First-principles data

Calculations on KNaAl2Po3Te (C2) with PET-MAD-S 1.6 (machine-learned potential) yield a unit cell volume of 527.8 Å³ and a number of atoms in the cell of 16.

Calculations on Ni2VTe3 (P21/m) with r2SCAN yield a unit-cell volume (Z = 2) of 277.3 Å³.

Calculations on CsKCd2As2 (No. 164) with HSE06 yield a unit cell volume of 197.2 Å³, a number of atoms in the cell of 6 and a volume per atom of 32.87 Å³.

Calculations on ordered Cd0.75Hg0.25Se (No. 221) with r2SCAN yield a unit cell volume of 185.2 Å³ and a number of atoms in the cell of 8.

Calculations on Ce2Co2TiGeH2 (No. 99) with PBEsol yield a unit cell volume (8 atoms) of 115.2 Å³.

With PBEsol, we obtain for Sc4InGaN6 (P2/m) a unit cell volume (12 atoms) of 133.3 Å³ and a volume per atom of 11.11 Å³.

Calculations on BaAs2O4 (No. 166) with rev-vdW-DF2 yield a unit cell volume (hexagonal axes) of 357.7 Å³ and a number of formula units Z of 3.

With OFR2, we obtain for ScTiAuGa (No. 99) a cell volume of 68.50 Å³ and a number of formula units Z of 1.

With PET-OMAD-S (machine-learned potential), we obtain for CaAg2In (No. 225) a cell volume (16 atoms) of 331.0 Å³.

With MACE-MPA-0 (machine-learned potential), we obtain for L12 Ag3Au (No. 221) a cell volume (Z = 1) of 71.85 Å³.

Calculations on δ-WN (No. 187) with PBEsol yield a unit cell volume (Z = 1) of 20.20 Å³.

With r²SCAN+D3(BJ), we obtain for TiRe2S3Se3 (No. 8) a unit-cell volume of 344.8 Å³ and a number of atoms in the cell of 18.

With PET-OMat-S (machine-learned potential), we obtain for NbO (Pm-3m) a cell volume (6 atoms) of 77.42 Å³.

Calculations on Zn2NiO3 (P-3m1) with rigid-ion Morse (force field) yield a unit cell volume of 54.60 Å³ and a number of formula units Z of 1.

With r2SCAN, we obtain for SrPdP2O7 (No. 74) a unit cell volume of 597.5 Å³, a number of atoms in the cell of 44 and a volume per atom of 13.58 Å³.

Calculations on Ti2Ir (No. 140) with PBEsol yield a unit cell volume (12 atoms) of 197.5 Å³ and a volume per atom of 16.46 Å³.

Calculations on Cu (Fm-3m) with rSCAN yield a cell volume of 46.01 Å³, a number of atoms in the cell of 4 and a volume per atom of 11.50 Å³.

Calculations on Ac6CdSi2S14 (No. 143) with r²SCAN+rVV10 yield a unit cell volume (Z = 1) of 581.2 Å³ and a volume per atom of 25.27 Å³.

With PET-OMAD-S (machine-learned potential), we obtain for AlP (No. 187) a unit cell volume (2 atoms) of 33.04 Å³.

With PBE, we obtain for ordered NiGe0.5Si0.5 (No. 26) a volume of the conventional unit cell (8 atoms) of 103.9 Å³.

Calculations on SrAu2SiSe4 (I222) with r²SCAN+rVV10 yield a unit-cell volume (16 atoms) of 414.4 Å³ and a volume per atom of 25.90 Å³.

With PBE, we obtain for orthorhombic perovskite MgTiO3 a volume of the conventional unit cell of 201.8 Å³ and a number of formula units Z of 4.

Calculations on Ni2Sb2Se5 (No. 12) with r²SCAN+rVV10 yield a volume of the conventional unit cell of 777.2 Å³, a number of atoms in the cell of 36 and a volume per atom of 21.59 Å³.

Calculations on Sc4BiSb3S4 (No. 107) with r²SCAN+SOC yield a cell volume V (24 atoms) of 553.8 Å³.